RPBE gives a (0001)-oriented surface of Hf₆CO₂ (P3̄1m, no. 162) an adsorption energy of H by RPBE of -0.79 eV. RPBE gives a (101̄1)-oriented surface of Ba₃Au₂ (R3̄, no. 148) (remark: relaxed again to a volume 9% larger than its try's) an adsorption energy of H by RPBE of -0.429 eV, an adsorption energy of CO by RPBE of -0.68 eV and an adsorption energy of H less that of CO by RPBE of 0.25 eV. RPBE gives the (101) surface of AgGa2 (P4/mmm) (remark: relaxed again to a volume 12% larger than its try's) an adsorption energy of H by RPBE of 0.48 eV, an adsorption energy of OH by RPBE of 0.14 eV and an adsorption energy of H less that of OH by RPBE of 0.34 eV. RPBE predicts that a (101̄0)-oriented surface of Ga₃₈As₃₃ (P31m, no. 157) (remark: relaxed again to a volume 9% larger than its try's) has an adsorption energy of H by RPBE of -0.20 eV. RPBE gives the (010) surface of CaPdIn2 (Cmcm) an adsorption energy of H by RPBE of 0.10 eV.